Calculated properties

Q: What does r2SCAN give for BaNb2O4 (Pbcm, no. 57)?
A: The B/G ratio is 2.33, the longitudinal speed of sound is 6.13 km/s, the sound velocity v_T (shear mode) is 3.20 km/s, the Debye velocity is 3.58 km/s, the Debye temperature θ_D is 439 K and the minimal lattice thermal conductivity (k_min) is 1.2 W/(m K).

Task: estimate the r²SCAN+rVV10 result for Ba4CuInS6 (P21/c, no. 14).
Answer: B/G ratio 1.65, longitudinal speed of sound 3.90 km/s, sound velocity v_T (shear mode) 2.26 km/s, Debye velocity 2.50 km/s, Debye temperature θ_D 247 K and minimal lattice thermal conductivity (k_min) 0.51 W/(m K)

Q: What does r²SCAN+U give for AsFeO6Ti (P-31c, no. 163)?
A: The B/G ratio is 1.97, the longitudinal speed of sound is 8.16 km/s, the sound velocity v_T (shear mode) is 4.49 km/s, the Debye velocity is 5.01 km/s, the Debye temperature θ_D is 691 K and the minimal lattice thermal conductivity (k_min) is 2.1 W/(m K).

Task: estimate the r²SCAN+rVV10 result for Br4LiTl (I-4, no. 82).
Answer: B/G ratio 2.18, longitudinal speed of sound 2.01 km/s, sound velocity v_T (shear mode) 1.07 km/s, Debye velocity 1.19 km/s, Debye temperature θ_D 113 K and minimal lattice thermal conductivity (k_min) 0.23 W/(m K)